First-principles data

## Mg3Ag2Ga9 (Immm)
DFT (r2SCAN) results
resistivity times mean free path along worst axis: 20.1 ×10⁻¹⁶ Ω m²

## Mn$_{6}$CN (R$\bar{3}$, rhombohedral)
DFT (r2SCAN) results
resistivity times mean free path along worst axis: 19.9 ×10⁻¹⁶ Ω m²